Measurements on MoF5 (C2/m) find a density of 3.5 g/cm³. At the r2SCAN+U+rVV10 level, MoF5 (Pbcm, orthorhombic) shows a formation energy relative to the convex hull of 9 meV atom⁻¹ and a density ρ of 3.64 g/cm³.

At the r2SCAN level, SnSiO3 (P2/c, monoclinic) shows a formation energy relative to the convex hull of 38 meV atom⁻¹, a crystal binding energy relative to isolated atoms of 5.63 eV atom⁻¹, a density ρ of 4.35 g/cm³ and an E_form (SOC) of -2.330 eV atom⁻¹.